Calculations on Np₆O₁₂Pu [R3̄, rhombohedral] with r²SCAN yield a states at Fermi level with spin-orbit coupling of 0.67 per eV per atom. Calculations on Ta (110) deposited on rock salt-type MgO (001) with r²SCAN+rVV10 with HSE06 band edges yield an electron barrier of 2.74 eV. With r²SCAN, we obtain for ordered Ge₀.₂Si₀.₈ [I4̄m2, tetragonal] (at a pressure of 1 GPa) a calculated smallest direct gap of 0.680 eV. With r²SCAN, we obtain for Cr₁₂Ga₂Se₂₄Zn₃ [I4̄m2, tetragonal] a mean Bader charge (Zn) of 0.84 e, a mean Bader charge (Ga) of 1.10 e, a mean Bader charge (Cr) of 1.27 e and a mean Bader charge (Se) of -0.83 e.